SrTiF6·2H2O (P21/c, No. 14) | r2SCAN meta-GGA | highest phonon frequency ω_max 3778 cm⁻¹ | highest long-wavelength LO phonon frequency ω_LO 3778 cm⁻¹ | average phonon wavenumber 690 cm⁻¹ | Debye temperature from the mean phonon frequency 1323 K | largest gap in the phonon spectrum 1839 cm⁻¹ | vibrational energy at 0 K 128.3 meV per atom
AgSb2O6 (C2/m, No. 12) | r2SCAN meta-GGA (remark: has imaginary modes; may be too low, without LO-TO splitting) | highest phonon frequency ω_max 676 cm⁻¹
CaPd3In2 (P63/mmc, No. 194) | r2SCAN meta-GGA | highest phonon frequency ω_max 206 cm⁻¹ | average phonon wavenumber 123 cm⁻¹ | Debye temperature from the mean phonon frequency 237 K | largest gap in the phonon spectrum 0 cm⁻¹ | vibrational energy at 0 K 23.0 meV per atom | specific heat c_v at 298 K 0.246 kJ/(kg K)
MgTaN2 (I41/amd, No. 141) | r2SCAN meta-GGA | highest phonon frequency ω_max 663 cm⁻¹ | average phonon wavenumber 389 cm⁻¹ | Debye temperature from the mean phonon frequency 746 K | largest gap in the phonon spectrum 101 cm⁻¹ | vibrational energy at 0 K 72.3 meV per atom | specific heat c_v at 298 K 0.313 kJ/(kg K)
CrNb2O6 (C2/c, No. 15) | r2SCAN+U | highest phonon frequency ω_max 919 cm⁻¹ | highest long-wavelength LO phonon frequency ω_LO 913 cm⁻¹ | average phonon wavenumber 372 cm⁻¹ | Debye temperature from the mean phonon frequency 714 K | largest gap in the phonon spectrum 0 cm⁻¹ | vibrational energy at 0 K 69.2 meV per atom
Ga2SiF6 (Pnnm, No. 58) | r2SCAN meta-GGA | highest phonon frequency ω_max 772 cm⁻¹ | highest long-wavelength LO phonon frequency ω_LO 772 cm⁻¹ | average phonon wavenumber 299 cm⁻¹ | Debye temperature from the mean phonon frequency 573 K | largest gap in the phonon spectrum 152 cm⁻¹ | vibrational energy at 0 K 55.5 meV per atom
Ni3C (nickel carbide) (R-3c, No. 167) | r2SCAN meta-GGA | highest phonon frequency ω_max 700 cm⁻¹ | average phonon wavenumber 301 cm⁻¹ | Debye temperature from the mean phonon frequency 578 K | largest gap in the phonon spectrum 235 cm⁻¹ | vibrational energy at 0 K 56.0 meV per atom | specific heat c_v at 298 K 0.432 kJ/(kg K)
Sr2SeS (R-3m, No. 166) | r2SCAN+rVV10 | highest phonon frequency ω_max 269 cm⁻¹ | highest long-wavelength LO phonon frequency ω_LO 269 cm⁻¹ | average phonon wavenumber 141 cm⁻¹ | Debye temperature from the mean phonon frequency 271 K | largest gap in the phonon spectrum 0 cm⁻¹ | vibrational energy at 0 K 26.2 meV per atom